Calculated properties

We ran DFT-r2SCAN on a B_{Si}-Zn_{Si} pair in silicon-I (remark: at or just beyond a band edge in HSE06) and found that its donor level (+1/0) above E_v is -0.09 eV and its triple acceptor level (-2/-3) above E_v is 0.99 eV.
When Br on O's site in amorphous HfO2 (mean over sites) is calculated with DFT-r2SCAN (remark: the same calculation in HSE06 failed its lab check; a learned potential made the glass), the donor level (+1/0) above E_v is 3.74 eV, the acceptor level (0/-1) above E_v is 3.77 eV and the transition level (+1/-1) above E_v is 3.76 eV.